| formula | space group | system | functional | remark | result |
|---|---|---|---|---|---|
| rhombohedral V10Sc10C19 | R-3m | interstitial H atom | r²SCAN | - | interstitial hydrogen binding energy 1.09 eV; ΔV on adding one H atom -0.6 Å3; ΔM_tot of the cell on adding one H atom 0.00 μB |
| orthorhombic AlIn3As2Sb2 | Cmm2 | +1% uniaxial strain along [010] | CAM-B3LYP | - | computed energy gap 2.7 eV |
| tetragonal Hf2La2O5S2 | I4/mmm | CB electrons | r²SCAN+SOC | - | absolute Seebeck coefficient S(T = 300 K) at doping level N = 1e+18 cm⁻³ -490 μV K⁻¹; absolute Seebeck coefficient S(T = 300 K) at doping level N = 1e+19 cm⁻³ -292 μV K⁻¹; absolute Seebeck coefficient S(T = 300 K) at doping level N = 1e+20 cm⁻³ -102 μV K⁻¹ |
| CuAu(101) bonded to ZrO2(101) (tetragonal zirconia structure) | - | - | r²SCAN+rVV10 | this method failed a lab check: a work of adhesion's change between two substrates | work of separation 0.83 J m⁻²; work of adhesion (lesser of the work of separation and twice the metal surface energy) 0.83 J m⁻²; θ_c 114 ° |